When W on Ta's site in wolframite-type GaTaO4 in P2/c is calculated with DD-RSH-CAM, the FWHM at room temperature of the luminescence from hole capture by a centre of charge 0 is 0.75 eV.